[r2SCAN+U] orthorhombic CoCrF5 (space group Immm): cell volume V = 177.7 Å³, number of formula units Z = 2
[EAM (force field)] cubic Cu4Ti3Al (space group Im-3m): cell volume V (Z = 2) = 234.4 Å³
[GGA-PBEsol] β-Ga2O3 (space group C2/m): cell volume V (Z = 4) = 211.6 Å³, volume per atom = 10.58 Å³
[HSE06] monoclinic CdHg2MgSSe3 (space group Pm): cell volume V = 221.1 Å³, number of formula units Z = 1, volume per atom = 27.63 Å³
[vdW-DF] monoclinic YSc3AlN5 (space group Cm): cell volume V = 240.0 Å³, number of formula units Z = 2
[GGA-PBE] KBi2 (space group Fd-3m): cell volume V = 885.6 Å³, number of atoms in the cell = 24
[rigid-ion Morse (force field)] cubic Mg4SnGeO8 (space group F-43m): cell volume V = 618.0 Å³, number of formula units Z = 4
[r2SCAN+U] orthorhombic BaNi2HfO6 (space group Pmm2): cell volume V = 479.6 Å³, number of formula units Z = 4
[SevenNet-0 (machine-learned potential)] trigonal Sr2ZnH6 (space group P-3m1): cell volume V = 105.1 Å³, number of atoms in the cell = 9
[rev-vdW-DF2] 1T-SnSSe: cell volume V (Z = 1) = 75.20 Å³
[sX-LDA] tetradymite-type Sb2SeTe2: cell volume V (hexagonal axes) = 433.6 Å³, number of formula units Z = 3
[GGA-PBEsol] cubic NiSb3 (space group Im-3): cell volume V (Z = 8) = 756.0 Å³
[CHGNet 0.3.0 (machine-learned potential)] cubic Cs2TeI6 (space group Fm-3m): cell volume V (Z = 4) = 1730 Å³, volume per atom = 48.04 Å³
[EAM (force field)] tetragonal TiCu2Al (space group P4/mmm) (remark: doubtful: it relaxed to a cell whose proportions differ from the given one's by over 8%): cell volume V = 58.63 Å³, number of atoms in the cell = 4
[MACE-MPA-0 (machine-learned potential)] rhombohedral ZnAuAlO4 (space group R3m): cell volume V (hexagonal axes, Z = 3) = 247.8 Å³
[PET-OMAD-S (machine-learned potential)] gamma-Mg2GeO4: cell volume V = 565.7 Å³, number of formula units Z = 8